Crystal; Symmetry; System; Method; Gadolinium isomer shift δIS (rel. to source in SmPd3 matrix) [mm/s]; Quadrupolar coupling constant at the Gd nucleus [mm/s]; Gadolinium electric field gradient (Vzz) [×10²¹ V/m²]; η of the EFG at Gd
CeGd2TaO7; Cmcm, no. 63; Gd-155 Moessbauer spectrometry; r2SCAN meta-GGA; 0.53; -7.70; -17.5; 0.90
GdAu; Cmcm, no. 63; Gd-155 Moessbauer spectrometry; r2SCAN meta-GGA; 0.23; 1.33; 3.03; 0.91
Ba2GdGaS5; P-1, no. 2; Gd-155 Moessbauer spectrometry; r²SCAN+rVV10; 0.49; 2.65; 6.02; 0.40
K4GdNp3O12; C2/m; 155Gd Mössbauer spectrum; r2SCAN meta-GGA; 0.50; 1.08; 2.45; 0.45